DFT results

Within r²SCAN+D3(BJ), triclinic C12H8N2O4 (P-1) (pressure: 4 GPa) (remark: doubtful) is found to have a m_e* of 1.16 m_0.
Within r²SCAN+U, triclinic PbU3O8 (P-1) is found to have a m_e* of 8.80 m_0.
trigonal HgMg3Se3Te (P3m1) was studied in DFT (LDA) (remark: doubtful: the gap is so narrow that the bands may be inverted), where its m_e* equals 0.07 m_0.
orthorhombic Cs4Os2OCl10 (Pbca) was studied in r²SCAN+rVV10, where its m_e* equals 28.00 m_0.
monoclinic YFe2O4 (C2/m) was studied in DFT-HSE06, where its m_e* equals 3.90 m_0.
Within r²SCAN+rVV10, orthorhombic KPdUSe3 (Cmcm) is found to have a m_e* of 3.00 m_0.
CsFeS2 (Immm) was studied in r²SCAN+rVV10, where its m_e* equals 6.00 m_0.
triclinic C14H18N2OS (P-1) was studied in r²SCAN+rVV10, where its m_e* equals 5.70 m_0.
Within r²SCAN+rVV10, rhombohedral KAg2IrCl6 (R-3) is found to have a m_e* of 6.70 m_0.
Within DFT-r2SCAN, LuOF (P21/c) is found to have a m_e* of 0.48 m_0.
AgNbO3 (Cmcm) was studied in DFT-r2SCAN, where its m_e* equals 0.46 m_0.